hexagonal GdInO3 (11-20) deposited on orthorhombic BaPdS2 (110)
functional: r²SCAN+rVV10
W_sep: 0.63 J/m²
shortest interfacial contact distance: 2.50 angstrom
interface dipole potential: 0.51 eV

cubic RbAu (110) deposited on orthorhombic BaMgF4 (010)
functional: r²SCAN+rVV10
W_sep: 0.65 J/m²
shortest interfacial contact distance: 2.68 angstrom
interface dipole potential: -0.68 eV

rhombohedral GeSb2Te4 (0001) deposited on cubic AlP (110)
functional: r²SCAN+rVV10
W_sep: 0.34 J/m²
shortest interfacial contact distance: 2.90 angstrom
interface dipole potential: -0.55 eV

film of Cu (111) on MgTiO3 (0001)
functional: r²SCAN+rVV10
remark: this method failed a lab check: a work of adhesion's change between two substrates
W_sep: 0.830 J/m²
metal–substrate work of adhesion Wa (not exceeding 2σ_metal): 0.830 J/m²
angle of contact: 124 deg

zircon-type ZrSiO4 (100) deposited on rhombohedral RbTmO2 (0001)
functional: r²SCAN+rVV10
W_sep: 0.35 J/m²
shortest interfacial contact distance: 3.10 angstrom
interface dipole potential: 1.71 eV

hexagonal PtSn (10-10) deposited on cubic LaMg2 (111)
functional: r²SCAN+rVV10
W_sep: 2.49 J/m²
shortest interfacial contact distance: 2.75 angstrom
CPD: 1.41 eV

tetragonal SrO2 (001) deposited on cubic PbTe (100)
functional: r²SCAN+rVV10
W_sep: 0.398 J/m²
shortest interfacial contact distance: 2.92 angstrom
interface dipole potential: -0.375 eV

rhombohedral MgB9N (0001) deposited on hexagonal BeO (0001)A
functional: r²SCAN+rVV10
W_sep: 2.23 J/m²
shortest interfacial contact distance: 1.56 angstrom
interface dipole potential: 0.24 eV

orthorhombic V2C (010) deposited on orthorhombic TiGe2 (010)
functional: r²SCAN+rVV10
W_sep: 3.61 J/m²
shortest interfacial contact distance: 2.08 angstrom
CPD: -1.02 eV

Pa-3 MgTe2(100) on Fm-3m SrS(100)
functional: r²SCAN+rVV10
W_sep: 0.333 J/m²
shortest interfacial contact distance: 3.01 angstrom
interface dipole potential: 0.817 eV

tetragonal Rb2HgO2 (101) deposited on zircon-type YVO4 (100)
functional: r²SCAN+rVV10
W_sep: 0.52 J/m²
shortest interfacial contact distance: 2.14 angstrom
interface dipole potential: -2.36 eV

α-GaGeTe (0001) deposited on tetragonal BaSe3 (100)
functional: r²SCAN+rVV10
W_sep: 0.31 J/m²
shortest interfacial contact distance: 3.29 angstrom
interface dipole potential: -0.21 eV

rhombohedral Sb (0001) deposited on cubic MgSe (100)
functional: r²SCAN+rVV10
remark: this method failed a lab check: work of separation
W_sep: 0.375 J/m²

R-3m NiBr2(0001) on Cmcm BaPdS2(110)
functional: r²SCAN+rVV10
W_sep: 0.336 J/m²
shortest interfacial contact distance: 3.59 angstrom
interface dipole potential: 1.41 eV

fcc Au (111) deposited on cubic K2Pt (111)
functional: r²SCAN+rVV10
remark: this method failed a lab check: work of separation
W_sep: 0.95 J/m²

orthorhombic GdAlO3 (100) deposited on cubic BaSnO3 (110)
functional: r²SCAN+rVV10
W_sep: 2.02 J/m²
shortest interfacial contact distance: 1.84 angstrom
interface dipole potential: 0.58 eV